r2SCAN meta-GGA gives Pd7Te3 (space group C2/m, No. 12) a Fermi-level DOS projected onto Pd 4d orbitals (per eV per Pd atom) of 0.45, a Fermi-level DOS projected onto Te 5s orbitals (per eV per Te atom) of 0.068 and a Fermi-level DOS projected onto Te 5p orbitals (per eV per Te atom) of 0.64.
r2SCAN shifted to the HSE06 gap with spin–orbit coupling gives Cs2SrPbBr6 (space group P4/mmm, No. 123) a computed onset–gap separation (E_onset − E_gap) of 0.01 eV, an absorption threshold for vertical transitions at α = 10 μm⁻¹ of 3.34 eV, a linear absorption coefficient (direct transitions, 589 nm) of 4.2 per μm and a maximum theoretical PV efficiency for a 0.5-micrometer-thick absorber (direct absorption only) of 24.2 %.
r2SCAN meta-GGA gives Ba3ScIrO6 (space group R-3c) (at 300 K) an a-axis phonon thermal conductivity κph of 4.9 W/m·K, a LTC along the b-axis of 4.9 W/m·K and a κL,c of 9.2 W/m·K.
Measurements on H6TeO6 (P21/c) find a density of 3.158 g/cm³ and a formation enthalpy of -1298.7 kJ/mol (298 K). r2SCAN+rVV10 predicts that monoclinic H6TeO6 has an energy above the convex hull of 0.0 meV/atom, a cohesive energy per atom of 3.65 eV/atom, a mass density of 3.18 g/cc and an E_form (SOC) of -1.062 eV/atom.